First-principles data

formula & space group & functional & remark & heat of formation [eV per atom] & expt. \\
\hline
C6H5FeO5S & C2/c & r2SCAN+rVV10 & - & -0.6 & - \\
Cl2Hg & Pnma & PBE & it relaxed far from the starting structure & -0.7 & formation enthalpy = -224.3 kJ/mol (orthorhombic) \\
HfSSe5Sn2 & P3m1 & rev-vdW-DF2 & - & -0.7 & - \\
Li6MgSn2 & Pnnm & r²SCAN & - & -0.4 & - \\
CdCl4Cu & C2/c & r2SCAN+U+rVV10 & - & -1.0 & - \\
S3TeTl2 & Pnma & r2SCAN+rVV10 & - & -0.3 & - \\
SrIr6SiSb3 & P-6m2 & r²SCAN & - & -0.4 & - \\
Sc3Se & I-4 & r²SCAN & - & -0.8 & - \\
Ba4F2O3 & C2/m & r²SCAN & - & -3.2 & - \\
ScTa2O6 & P321 & r²SCAN & - & -3.2 & - \\
H20N8O12P4 & P-1 & r2SCAN+rVV10 & - & -1.0 & - \\
Np2O6Pa & Immm & r²SCAN & - & -3.8 & - \\
Cs3Cr2Cl7 & I4/mmm & r2SCAN+U+rVV10 & - & -1.9 & - \\
Ge5SiZr6 & C2 & SevenNet-l3i5 (machine-learned potential) & - & -0.8 & - \\
AlIn2Ga3As2Sb4 & C222 & r2SCAN+D3(BJ)-ATM+SOC & doubtful: it includes the strain energy of another functional's geometry & 0.0 & - \\
Rh4Ge3Sb6Se3 & R-3 & r2SCAN+rVV10 & - & -0.4 & - \\
Br6Cs2MnNi & R-3m & r2SCAN+U+rVV10 & - & -1.4 & - \\
AuLa6Rh3 & P2_1/m & r²SCAN & - & -0.7 & - \\
C7Nb3Si4 & R3m & SOGGA & doubtful: it includes the strain energy of another functional's geometry & 0.1 & - \\
HfMgN2 & I4_1/amd & HSE06 & doubtful: it includes the strain energy of another functional's geometry & -1.6 & - \\
CuFeS2 & I-42d & PBE0 & - & -0.6 & formation enthalpy = -190.4 kJ/mol (tetragonal, 298 K) \\
SiS2 & P63/mmc & LDA & - & -0.4 & SiS2 (Ibam): formation enthalpy = -250.6 kJ/mol (298 K) \\
Br2CN2Pb2 & C2/m & r2SCAN+rVV10 & - & -0.5 & - \\
EuIO9V2 & Pbcm & r²SCAN & - & -2.1 & - \\